Calculated properties

| Formula | Space group | Method | Remark | Fr2AgInCl6–Cs2AgInCl6 mixing energy (Fm-3m endmembers as reference) [meV atom⁻¹] |
|---|---|---|---|---|
| cubic FrCsAgInCl6 | No. 216 | HISS | doubtful: it includes the strain energy of another functional's geometry | 0.126 |